Calculated properties

At the HSE06 level, TaTeCl9 (C2/c, #15) shows a computed least direct gap of 3.77 eV and a computed band gap with spin-orbit coupling of 3.68 eV.
According to vdW-DF3-opt2, rhombohedral bismuth(III) selenide has a barrier to sliding of 4.21 meV/Å² and a barrier to sliding, at the harder gap if there are two of 4.21 meV/Å².
According to r²SCAN, LaTiIr2Zn (I-4m2, #119) has a states at Fermi level with spin-orbit coupling of 0.52 per eV per atom and a cohesive energy with spin-orbit coupling of 5.27 eV/atom.
According to r²SCAN, RbCuO (I4/mmm, #139) has an energy above hull of 0.0 meV/atom, a cohesive energy of 3.55 eV/atom and a density of 4.19 g/cm³.
At the r²SCAN level, YRhAs (P-62m, #189) shows a permittivity at 633 nm (ε1) of 6.5 and a permittivity at 633 nm (ε2) of 14.
At the r²SCAN level, MnCoZn (P3m1) shows a net magnetic moment of 1.7 μB per atom.
At the r²SCAN level, cubic Hf3N4 (I-43d) shows a lattice thermal conductivity in its best direction at 300 K by the Boltzmann equation in r2SCAN of 6.65 W/(m K).
According to r²SCAN, Sr2RhTiO6 (C2/m, #12) has a computed band gap of 0.0 eV.
According to r2SCAN+rVV10, Ba4Sb2O (I4mm) (at 300 K) has a cubic forces at classical thermal displacements percent of harmonic of 19, a four phonon percent of heat carrying phonons scattering of 9 and a tunnelling percent of conductivity of 8.
According to HSE06, BaMgPd2Ag2 (P-3m1, #164) has a lowest optical phonon at the zone centre (negative if imaginary) of 27.28 cm⁻¹.
According to GGA-PBEsol, Sc3NiAl5 (P-62m, #189) has a resistivity at 300 K of 21 μΩ cm.
According to r2SCAN+U, a neutral nickel vacancy (Vac(Ni)) in Ni2V2O7 (nickel pyrovanadate) (P21/c, #14) (Wyckoff position 4e at (0.3, 0.11, 0.18), Ni-rich limit) has a change of net moment of 0.0 μB.
According to r²SCAN, Co3Ru (P63/mmc, #194) has a plasma frequency of 4.47 eV, a rms Fermi velocity of 2.90 ×10⁵ m/s, a resistivity times mean free path of 8.06 ×10⁻¹⁶ Ω m², a lowest plasma frequency of 4.40 eV, a highest plasma frequency of 4.61 eV and a resistivity times mean free path along best axis of 6.65 ×10⁻¹⁶ Ω m².
According to r2SCAN+U, CsCuNi3O8 (P63/mmc) has a largest atomic moment of 1.00 μB, a magnetisation of 0.00 T and a lead of parallel spins over the best other order of -27 meV per magnetic atom.
At the r²SCAN level, DyPtIn (P-62m) shows a states at Fermi level with spin-orbit coupling of 0.74 per eV per atom.
According to r2SCAN+rVV10 with HSE06 band edges, R-3m NaInSe2(10-14) on P-3m1 La2O2Se(01-11) has a valence offset (film less substrate) of 0.12 eV and a conduction offset (film less substrate) of -1.36 eV.
According to r²SCAN, Ba2GaGe (Amm2, #38) has a bulk modulus of 28 GPa.
At the r²SCAN level, LuFe2B2 (I4/mmm, #139) shows a unscreened plasma energy of free electrons of 4.34 eV, a least unscreened plasma energy over polarisations of 4.18 eV, a lowest plasmon of 19.41 eV, a sunlight absorbed by an opaque piece of 43 %, a daylight through a 10 nm film of 20 % and a width of hyperbolic range of 0.00 eV.
According to r²SCAN, ScMnGa (Imma, #74) has a unscreened plasma energy of free electrons of 3.78 eV, a least unscreened plasma energy over polarisations of 3.53 eV, a lowest plasmon of 15.30 eV, a plasmonic quality −ε1/ε2 at 633 nm of 0.20, a sunlight absorbed by an opaque piece of 45 % and a daylight through a 10 nm film of 33 %.
According to r2SCAN shifted to the HSE06 gap, Na2Mn2GeS6 (C2/m, #12) has a refractive index at 589 nm (at 30° from c) of 2.24, a refractive index at 589 nm (at 49° from a) of 2.73 and a refractive index at 589 nm (along b) of 3.21.
At the r²SCAN level, Sr4CaMn2O6S2 (P-4m2) shows a states at the Fermi level per eV per atom of its element (Sr 4d) of 0.007, a states at the Fermi level per eV per atom of its element (Ca 3d) of 0.005, a states at the Fermi level per eV per atom of its element (Mn 3d) of 0.44, a states at the Fermi level per eV per atom of its element (O 2p) of 0.14 and a states at the Fermi level per eV per atom of its element (S 3p) of 0.010.
At the r²SCAN level, Zr4PdLi (P4/mmm, #123) shows a formation energy of -0.2 eV per atom.
According to HSE06, NbNi2S3 (P21/m, #11) has a computed band gap of 0.0 eV.
At the HSE06@PBE level, ordered Mg0.25Cd0.25Zn0.5O (Pm, #6) (biaxial ε∥ = +2%, (010) plane) shows a computed band gap of 2.3 eV.
According to r²SCAN, the (01-12) surface of CoBO3 (R-3c) (no spin) has a surface energy of 1.8 J/m².
At the r2SCAN with HSE06 band edges level, Au on CdSe(000-1) (remark: this method failed a lab check: a barrier's change between two contacts on one III–V crystal; this method failed a lab check: a barrier's change between two nitrides or other such compounds on Si or Ge) shows an electron barrier of 0.04 eV and a hole barrier of 1.38 eV. Experiment gives Au on CdSe a Schottky barrier for electrons of 0.49 eV (vacuum-cleaved, photoresponse).
According to r²SCAN, Ti2ZnIn (P4/mmm, #123) has a density of 6.60 g/cm³, an energy above competing phases of 20 meV/atom, a cohesive energy of 3.57 eV/atom and a states at Fermi level of 0.34 per eV per atom.
According to HSE06, tellurium-site phosphorus adjacent to tellurium-site phosphorus (PTe–PTe) in ZnTe (zinc telluride) has a net spin moment (charge +1) of 1 μB and a net spin moment (charge -2) of 0 μB.
According to r²SCAN, CaPd7Sb2 (I4/mmm, #139) has a volume of 18 Å³ per atom.
According to r²SCAN, NaZn13 (Fm-3c, #226) has a colour CIELAB (L*) of 87, a colour CIELAB (a*) of 1, a colour CIELAB (b*) of -1 and a colour CIELAB (C*) of 2.
According to r²SCAN, the (10-110) Dy5S4 surface (R-3m, #166) (remark: on (1 0 −1 10), with the saddle 0.28 eV below the gas) has a barrier to splitting gaseous NH3 in r2SCAN of 0.00 eV.
At the r²SCAN level, ErAsTe (Pnma, #62) shows a formation energy of -1.3 eV per atom.